Simulation summary

| Crystal | Space group | Method | Unit cell volume [Å³] | Number of atoms in the cell |
|---|---|---|---|---|
| Mg4ZrNbFe2Rh8 | I4/mmm | PET-OMat-S (machine-learned potential) | 482.9 | 32 |
| orthorhombic ZrMo3N4 | Cmmm, #65 | r2SCAN+SOC | 168.1 | 16 |